Formula & Space group & System & Functional & Remark & Mean electron effective mass [electron masses] \\
\hline
Tl2PbMnBr6 & R-3 & - & r2SCAN+U+rVV10 & - & 0.73 \\
C14H8N2 & P21 & at 1.5 GPa & TASK & doubtful: this method may have relaxed the cell to another structure than the given one & 2.38 \\
C8H14N4O6P2 & P-1, No. 2 & - & r2SCAN+rVV10 & - & 3.30 \\
NaCdInS3 & Cm, No. 8 & - & PBEsol & - & 0.21 \\
Ba3Ge6O12N2 & P-3, No. 147 & - & r²SCAN & - & 0.42 \\
MnV3O8 & C2 & - & r2SCAN+U & - & 17.00 \\
ZnMnGa4S8 & C2, No. 5 & - & r²SCAN & - & 0.38 \\
P2TeS8 & C2/m, No. 12 & - & r2SCAN+rVV10 & - & 0.21 \\
C7H13N3O3 & P21, No. 4 & - & r2SCAN+rVV10 & - & 19.00 \\
Li2In2S3Se & C2 & - & rev-vdW-DF2 & - & 0.27 \\
InGa3S6 & P1, No. 1 & - & r²SCAN & - & 0.26 \\
La4AsP2N & Cmcm & - & r2SCAN+rVV10 & - & 0.33 \\
ScBiO4 & P2/c & - & r²SCAN & - & 0.40 \\
carbon ditelluride & Pbcn, No. 60 & -1.2% (001) biaxial strain & HSE06+D3 & doubtful & 0.70 \\
Hf2GeSiO8 & P-4m2, No. 115 & +0.5% (001) biaxial strain & mBJ & - & 0.70 \\
Cs2MnSiS4 & Fddd, No. 70 & - & r2SCAN+rVV10 & - & 3.80 \\